Computed values

Task: estimate the PBEsol result for the (001) surface of Pt3AgCu8 (space group C2/m) (6.4 Å film) (remark: doubtful: the cells may differ in a second way, such as a distortion that only some of them made, so their differences needn't come from the stated change).
Answer: work function 5.16 eV

Task: estimate the r²SCAN result for the (130) surface plane of Ta2NbB2 (tantalum niobium boride) (space group Cmmm).
Answer: work function 4.48 eV

Q: What does r²SCAN give for the (320) surface plane of intermetallic V13Re2 (space group P-1)?
A: The work function is 3.75 eV.

Task: estimate the r²SCAN result for the (102) surface of α-Ta5Si3 (space group I4/mcm).
Answer: work function 4.29 eV

Q: What does PBEsol give for the (110) surface plane of Ni2LaGeSb (space group P4/nmm) (6.4 Å thick film)?
A: The work function is 3.93 eV.

Task: estimate the r²SCAN result for the (100) surface of Sc2NiCuGa4 (space group Amm2) (ending in half a plane of ScCu over Ga).
Answer: work function 3.73 eV

Task: estimate the PBEsol result for the (10-10) surface of Zr6GaBi2 (space group P-62m) (6.6 Å film).
Answer: work function 3.80 eV

Task: estimate the r2SCAN+rVV10 result for the (011) surface of Y2C2Te (space group Pnma).
Answer: work function 2.46 eV

Q: What does r²SCAN give for the (110) surface plane of Y6In2N (yttrium indium nitride) (space group Fm-3m)?
A: The work function is 3.18 eV.

Q: What does r²SCAN give for the (01-3) surface plane of intermetallic Ti4Ta2Nb5 (space group P-1)?
A: The work function is 4.32 eV.

Task: estimate the r²SCAN result for the (110) surface plane of BiInTaO6 (bismuth indium tantalum oxide) (space group P42nm) (top layer O, then 2 O).
Answer: work function 6.11 eV

Task: estimate the r²SCAN result for the (111) surface plane of intermetallic YCuAgIn (space group F-43m) (top layer half a plane of Cu, then In).
Answer: work function 4.24 eV

Q: What does r²SCAN give for the (011) surface plane of intermetallic HfTi2Mn (space group Immm) (top layer Hf, then Ti)?
A: The work function is 3.51 eV.

Q: What does PBEsol give for a Br atom occupying a S lattice site (Br_S) (site 1 of 2) in a sheet of Zr3S5Te (sublattice concentration 1/20) (remark: doubtful)?
A: The work function is 5.04 eV.

Q: What does r²SCAN give for the (110) surface plane of NiFeSbAs (space group Pmn21)?
A: The work function is 4.79 eV.

Task: estimate the r²SCAN result for the (111) surface of Rh3SnB (space group Pm-3m).
Answer: work function 5.00 eV

Task: estimate the r²SCAN result for the (103) surface plane of intermetallic Ti2V2Ni (space group I4/mmm) (spin-restricted).
Answer: work function 3.87 eV

Task: estimate the r²SCAN result for the (118) surface plane of TiSi2 (titanium silicide) (space group I41/amd).
Answer: work function 4.41 eV
Experiment gives TiSi2 (Fddd) a work function of 4 eV.

Task: estimate the PBEsol result for the (010) surface of NiYb (space group Pnma) (9.7 Å film).
Answer: work function 3.29 eV

Q: What does r²SCAN give for the (310) surface plane of Th5Ge4S (space group I4/m)?
A: The work function is 3.43 eV.

Task: estimate the r²SCAN result for the (10-11) surface plane of hexagonal HfB2.
Answer: work function 4.28 eV
Measurements on HfB2 (P6/mmm) find a work function of 3.85 eV.

Task: estimate the HSE06 result for the (11-20) surface plane of intermetallic YSc2Pd4Zn (space group R-3m) (11.4 Å thick film).
Answer: work function 3.55 eV

Q: What does r²SCAN give for the (10-11) surface plane of intermetallic CsK2 (space group P63/mmc) (top layer Cs, then 2 K)?
A: The work function is 2.09 eV.

Task: estimate the r2SCAN+rVV10 result for the (001) surface plane of Ba4InP4 (barium indium phosphide) (space group P42/nmc) (top layer half a plane of In, then 2 Ba).
Answer: work function 3.51 eV